First-principles data

Within SevenNet-l3i5+D3(BJ) (machine-learned potential), Sc3GaN4 (space group P-3m1) is found to have a volume of the unit cell (16 atoms) of 203.0 Å³.
monoclinic Au2In2Te3S (space group C2) was studied in PBEsol, where its unit cell volume (16 atoms) equals 472.6 Å³.